When hexagonal Mg<sub>5</sub>Na (#189) is calculated with PET-OMAD-S (machine-learned potential), the cell volume is 142.4 Å³, the number of formula units Z is 1 and the volume per atom is 23.73 Å³.
We ran SCAN+rVV10 on tetragonal AgCuMgSe<sub>4</sub>Si (#82) and found that its cell volume is 368.6 Å³, its number of formula units Z is 2 and its volume per atom is 23.04 Å³.